With DFT-r2SCAN, we obtain for ScSn [I41/amd] an energy above hull of 0.0 meV/atom, a cohesive energy of 4.34 eV/atom, a states at Fermi level of 0.27 per eV per atom, an unenhanced Sommerfeld coefficient of 1.28 mJ/(mol K²), a density of 6.00 g/cm³ and a formation energy with spin-orbit coupling of -0.696 eV/atom.